First-principles data

Crystal  Symmetry  Method  Result
Mg5Al  P1  DFT-r2SCAN  C44 24.3 GPa; C55 17.8 GPa; C66 19.0 GPa; C14 3.4 GPa; C15 0.0 GPa; C16 0.0 GPa
film of cubic BeSe(110) on tetragonal CuGaS2(110), lattice match 2  -  r2SCAN+rVV10  work of separation 0.202 J/m²; d_min (film–substrate) 2.15 Å; dipole potential step across the interface -0.0477 eV